Calculated properties

Crystal, Space group, Theory, Unit-cell volume [Å³], Number of atoms in the cell, Volume per atom [Å³]
Sc2Ti2O7, C2/m, r²SCAN+rVV10, 285.3, 22, 12.97